First-principles data

Crystal & Symmetry & Method & Result \\
\hline
Ta3Si3C5 & Cm & DFT-PBEsol & unit cell volume 231.0 Å³; number of atoms in the cell 22 \\
Ag2Te2S & C2/m & r²SCAN+rVV10 & unit cell volume 535.0 Å³; number of atoms in the cell 20; volume per atom 26.75 Å³ \\
Na2Au2SeS5 & C2 & DFT-PBEsol & unit cell volume (20 atoms) 457.0 Å³ \\
CuPdNiGa & F-43m & SevenNet-l3i5 (machine-learned potential) & conventional cell volume 209.4 Å³; number of formula units Z 4 \\
Zn2NBr & Pna2_1 & hybrid DFT (HSE06) & volume of the unit cell (Z = 4) 293.9 Å³; volume per atom 18.37 Å³ \\
CsAu intermetallic & P6_3/mmc & DFT-PBE & unit cell volume (Z = 2) 252.6 Å³; volume per atom 63.14 Å³ \\
AlTe & R-3m & r²SCAN+rVV10 & conventional cell volume (hexagonal axes) 377.2 Å³; number of formula units Z 6; volume per atom 31.43 Å³ \\
LiGaSiTe4 & I-4 & DFT (r2SCAN) & cell volume (14 atoms) 437.6 Å³ \\
TiCuSiP & P4/nmm & DFT-PBEsol & volume of the conventional unit cell (Z = 2) 106.1 Å³ \\
TaNi6Al intermetallic & P4/mmm & DFT (r2SCAN) & unit cell volume 91.68 Å³; number of formula units Z 1 \\
TlMnZr2F11 & C2/m & PBE+U & unit-cell volume (Z = 2) 507.9 Å³ \\
ZrTeSe & Cm & DFT-PBEsol & unit cell volume (12 atoms) 279.9 Å³; volume per atom 23.32 Å³ \\